Simulation summary

Calculations on orthorhombic CdLiRb2Br5 [Cmc21] with r²SCAN+rVV10 yield a conventional cell volume (Z = 4) of 1131 Å³.
With r2SCAN meta-GGA, we obtain for monoclinic In2F3 [C2/m] a conventional cell volume (20 atoms) of 360.0 Å³.
Calculations on tetragonal MnCaSe3 [I4/m] with DFT (PBE) (remark: not the ground state) yield a conventional cell volume of 448.1 Å³ and a number of atoms in the cell of 20.
With r2SCAN meta-GGA, we obtain for trigonal NbTaZr [P3m1] a conventional cell volume (3 atoms) of 58.56 Å³.
Calculations on tetragonal In2CuAsSe2 [I-4m2] with HSE06 hybrid DFT yield a conventional cell volume of 311.3 Å³ and a number of formula units Z of 2.
Calculations on orthorhombic Ir4YSrC4 [F222] with PET-MAD-S 1.6 (machine-learned potential) yield a conventional cell volume of 574.8 Å³ and a number of formula units Z of 4.
With r2SCAN meta-GGA, we obtain for triclinic Au10IrAg [P-1] a conventional cell volume of 206.4 Å³ and a number of atoms in the cell of 12.
Calculations on PbGe6Si [P3m1] with MS2 yield a conventional cell volume of 195.9 Å³ and a number of formula units Z of 1.
With DFT-LDA, we obtain for ScBN2 [P-6m2] a conventional cell volume of 51.49 Å³ and a number of formula units Z of 1.
With DFT (PBEsol), we obtain for rhombohedral InAsS2 [R-3m] a conventional cell volume (hexagonal axes, Z = 3) of 273.3 Å³.
With r²SCANh, we obtain for CoFe2O4 [Imma] a conventional cell volume (28 atoms) of 290.9 Å³.
Calculations on TaNb2MoAs4 [Pmm2] with DFT (PBEsol) yield a conventional cell volume of 134.3 Å³, a number of formula units Z of 1 and a volume per atom of 16.79 Å³.
With r2SCAN meta-GGA, we obtain for monoclinic Ni3Co4Ir [C2/m] a conventional cell volume (16 atoms) of 180.3 Å³.
Calculations on trigonal Ga3NiCo [P3m1] with r2SCAN meta-GGA yield a conventional cell volume (5 atoms) of 67.35 Å³.
Calculations on rhombohedral Li3SbTe3S [R3m] with DFT (PBEsol) yield a conventional cell volume (hexagonal axes, 24 atoms) of 792.9 Å³ and a volume per atom of 33.04 Å³.
With HSE06 hybrid DFT, we obtain for tetragonal V2ZrHfGe2 [P4mm] a conventional cell volume of 99.09 Å³ and a number of formula units Z of 1.
With SOGGA, we obtain for IrNi2InB [P4/mmm] a conventional cell volume of 62.02 Å³ and a number of atoms in the cell of 5.
Calculations on monoclinic PtCl3I [C2/m] with r²SCAN+D3(BJ) yield a conventional cell volume of 502.9 Å³, a number of atoms in the cell of 20 and a volume per atom of 25.15 Å³.
With r²SCANh, we obtain for Ag2S [P212121] a conventional cell volume (Z = 8) of 480.0 Å³.
Calculations on trigonal Zr2Li5N4 [P-3m1] with r2SCAN meta-GGA yield a conventional cell volume (Z = 1) of 103.8 Å³.
Calculations on KMn2O4 [P21/m] with r²SCAN+U yield a conventional cell volume of 189.4 Å³, a number of atoms in the cell of 14 and a volume per atom of 13.53 Å³.
With DFT-LDA, we obtain for hexagonal Rh2Zr [P63/mmc] a conventional cell volume (Z = 2) of 92.61 Å³.
Calculations on palladium with GFN1-xTB (tight binding) yield a conventional cell volume (4 atoms) of 63.31 Å³.
With SCAN, we obtain for ScNb3O6 [P6322] a conventional cell volume of 240.4 Å³ and a number of atoms in the cell of 20.